Simulation summary

RhIr3 (space group No. 139) by r2SCAN -> conventional cell volume (8 atoms) 112.5 Å³, volume per atom 14.06 Å³
La3Mg2As2S2 (space group No. 166) by r2SCAN+rVV10 -> volume of the conventional unit cell (hexagonal axes, Z = 3) 659.6 Å³, volume per atom 24.43 Å³
AlBN2 (space group No. 160) by MS2 -> unit cell volume (hexagonal axes, 24 atoms) 194.8 Å³
SbSe2 (space group No. 164) by r2SCAN+D3(BJ) -> cell volume V 79.16 Å³, number of atoms in the cell 3
Ca6Mn3FeO12 (space group R32) by PBE+U -> cell volume (hexagonal axes, 66 atoms) 795.3 Å³
Sn2Co (space group No. 140) by PBEsol -> cell volume V (12 atoms) 212.8 Å³
AgInBi2 (space group No. 187) by r2SCAN -> volume of the conventional unit cell (8 atoms) 229.7 Å³
Ag2CdHfSe2Te2 (space group Fmm2) by BEEF-vdW -> volume of the unit cell (32 atoms) 1035 Å³
Mg3Ag4Al (space group No. 139) by HSE06 -> cell volume 284.0 Å³, number of atoms in the cell 16
Gd5ScTeO12 (space group No. 1) by PBEsol -> unit-cell volume (Z = 1) 257.3 Å³, volume per atom 13.54 Å³
GdCo2Ni3 (space group No. 65) by PET-OMat-S (machine-learned potential) (remark: not the ground state) -> cell volume (12 atoms) 165.2 Å³
ordered PbSnS0.5Se1.5 (space group No. 25) by WC -> volume of the conventional unit cell (8 atoms) 218.1 Å³
La3H8 (space group Immm) by r2SCAN+rVV10 -> unit-cell volume 260.9 Å³, number of formula units Z 2, volume per atom 11.86 Å³
ScTaO4 (space group No. 7) by PBEsol -> cell volume 128.7 Å³, number of formula units Z 2
Na2InBiCl6 (space group No. 146) by SevenNet-l3i5 (machine-learned potential) -> volume of the conventional unit cell (hexagonal axes, 30 atoms) 921.1 Å³
wurtzite MgTe (space group P63mc) by r2SCAN -> unit-cell volume (4 atoms) 134.9 Å³